Simulation summary

Task: estimate the DFT-r2SCAN result for Y₂FeSi₂ (space group Immm).
Answer: atomic volume 19.6 Å3/atom

Task: estimate the CHGNet 0.3.0 (machine-learned potential) result for KMoOsO₆ (space group P312).
Answer: atomic volume 15.9 Å3/atom